Computed values

formula, space group, case, functional, formation enthalpy [eV]
Y3Ni13B2, No. 191, "neutral Y vacancy, 1a site (0, 0, 0), Y-rich conditions", r²SCAN, 3.83